Compound  Symmetry  Functional  Result
Zn2Pt2Mg  C2/m, monoclinic  r2SCAN meta-GGA  volume of the unit cell 148.3 Å³; number of atoms in the cell 10
NiRb3S3  C2/m, monoclinic  r2SCAN meta-GGA  volume of the unit cell 858.8 Å³; number of atoms in the cell 28
Zn2CdCa  P21/m, monoclinic  DFT (PBEsol)  volume of the unit cell 162.5 Å³; number of atoms in the cell 8
In4AlSb5  R3m  AM05  volume of the unit cell (hexagonal axes) 1015 Å³; number of formula units Z 3
Ca2Ba3Sb4  C2/m, monoclinic  r2SCAN+rVV10  volume of the unit cell (18 atoms) 689.2 Å³
Cu2CdPbS4  I-42m  HSE06 hybrid DFT  volume of the unit cell 354.8 Å³; number of atoms in the cell 16; volume per atom 22.17 Å³
BiScO3  R32, rhombohedral  DFT (PBEsol)  volume of the unit cell (hexagonal axes, Z = 6) 415.1 Å³
Ir4EuSrGe4  Cmmm, orthorhombic  DFT (PBEsol)  volume of the unit cell (Z = 2) 364.4 Å³